DFT results

Ti6AlAs2 [P-62m] by r2SCAN -> elastic constant (C11) 244 GPa, elastic constant (C12) 95.6 GPa, elastic constant (C13) 96.4 GPa, elastic constant (C33) 166 GPa, elastic constant (C44) 84.6 GPa
CuC6O4N8H4 [P-1] by r²SCAN+rVV10 -> elastic constant (C45) -0.2 GPa, elastic constant (C46) -1.9 GPa, elastic constant (C56) -1.2 GPa